DFT results

## orthorhombic Ga₃Al₅ [Fmmm, orthorhombic]
r2SCAN results
permittivity at 633 nm (ε1): -62
permittivity at 633 nm (ε2): 24

## rhombohedral Sr₂Ca₂Au₃ [R3̄m, rhombohedral]
r2SCAN results
permittivity at 633 nm (ε1): -9.0
permittivity at 633 nm (ε2): 4.9

## tetragonal La₂IrPd₃Sb₄ [P4̄m2, tetragonal]
r2SCAN results
permittivity at 633 nm (ε1): 1.3
permittivity at 633 nm (ε2): 16

## monoclinic Sr₃Zn₂Ge₂ [C2/m, monoclinic]
r2SCAN results
permittivity at 633 nm (ε1): 3.3
permittivity at 633 nm (ε2): 16

## hexagonal Sc₄CuC₂Sb [P6̄m2, hexagonal]
r2SCAN results
permittivity at 633 nm (ε1): 4.8
permittivity at 633 nm (ε2): 15

## Hf3CuSi3 [C2/m]
r2SCAN results
permittivity at 633 nm (ε1): 3.8
permittivity at 633 nm (ε2): 22

## monoclinic Zr₆As₂S [C2/m, monoclinic]
r2SCAN results
permittivity at 633 nm (ε1): 2.9
permittivity at 633 nm (ε2): 20

## LaNiAuGe2 [I-4m2]
r2SCAN results
permittivity at 633 nm (ε1): 4.4
permittivity at 633 nm (ε2): 15

## orthorhombic HfIrAl₂ [Cmcm, orthorhombic]
r2SCAN results
permittivity at 633 nm (ε1): -1.5
permittivity at 633 nm (ε2): 20

## orthorhombic PdPt₈In₂ [Immm, orthorhombic]
r2SCAN results
permittivity at 633 nm (ε1): -12
permittivity at 633 nm (ε2): 22

## LaMnC [P4/nmm]
r2SCAN+rVV10 results
permittivity at 633 nm (ε1): -3.0
permittivity at 633 nm (ε2): 15

## Hf4SnC2Bi [P-6m2]
r2SCAN results
permittivity at 633 nm (ε1): -1.3
permittivity at 633 nm (ε2): 14

## Ru3Rh5 [Pmm2]
r2SCAN results
permittivity at 633 nm (ε1): -18
permittivity at 633 nm (ε2): 46

## monoclinic Zr₈C₃N₂ [C2/m, monoclinic]
r2SCAN results
permittivity at 633 nm (ε1): -0.87
permittivity at 633 nm (ε2): 18

## monoclinic Au₂In₂Ga [P2₁/m, monoclinic]
r2SCAN results
permittivity at 633 nm (ε1): -14
permittivity at 633 nm (ε2): 20

## orthorhombic YMgAg [Pnma, orthorhombic]
r2SCAN results
permittivity at 633 nm (ε1): -13
permittivity at 633 nm (ε2): 12

## Li [Im-3m]
r2SCAN results
permittivity at 633 nm (ε1): -11
permittivity at 633 nm (ε2): 0.64

## tetragonal Pt₇SnGe₂ [I4/mmm, tetragonal]
r2SCAN results
permittivity at 633 nm (ε1): -0.73
permittivity at 633 nm (ε2): 25

## tetragonal Sr₂RhBiN [P4/mmm, tetragonal]
r2SCAN+rVV10 results
permittivity at 633 nm (ε1): -1.1
permittivity at 633 nm (ε2): 4.8

## rhombohedral Pt₃AuSn₆ [R3̄m, rhombohedral]
r2SCAN results
permittivity at 633 nm (ε1): -1.8
permittivity at 633 nm (ε2): 23

## Ta2Te2Se [C2/m]
r2SCAN+rVV10 results
permittivity at 633 nm (ε1): 12
permittivity at 633 nm (ε2): 9.3

## tetragonal La₂Zn₄Al₃Sn [P4̄m2, tetragonal]
r2SCAN results
permittivity at 633 nm (ε1): -2.6
permittivity at 633 nm (ε2): 29

## Ti4Ni4Ge7 [I4/mmm]
r2SCAN results
permittivity at 633 nm (ε1): 3.1
permittivity at 633 nm (ε2): 17

## Ta4Sn [C2/m]
r2SCAN results
permittivity at 633 nm (ε1): 4.7
permittivity at 633 nm (ε2): 27

## tetragonal Ho₂Ni₂Sn [P4/mbm, tetragonal]
r2SCAN results
permittivity at 633 nm (ε1): -2.6
permittivity at 633 nm (ε2): 20

## tetragonal La₂Pt₄CuP₃ [P4̄m2, tetragonal]
r2SCAN results
permittivity at 633 nm (ε1): 7.3
permittivity at 633 nm (ε2): 16

## orthorhombic Y₂IrPtIn₄ [Amm2, orthorhombic]
r2SCAN results
permittivity at 633 nm (ε1): 0.25
permittivity at 633 nm (ε2): 19

## quadruple perovskite NaCu₃Ru₄O₁₂
r2SCAN+U results
permittivity at 633 nm (ε1): 7.0
permittivity at 633 nm (ε2): 6.6

## tetragonal Ni₉SnGe₂ [P4/mmm, tetragonal]
r2SCAN results
permittivity at 633 nm (ε1): -16
permittivity at 633 nm (ε2): 24

## triclinic MoGaAl [P1̄, triclinic]
r2SCAN results
permittivity at 633 nm (ε1): 11
permittivity at 633 nm (ε2): 23

## MgIrPtGa [F-43m]
r2SCAN results
permittivity at 633 nm (ε1): -3.2
permittivity at 633 nm (ε2): 17

## orthorhombic Pd₆Ag₂Au [Fmmm, orthorhombic]
r2SCAN results
permittivity at 633 nm (ε1): -11
permittivity at 633 nm (ε2): 17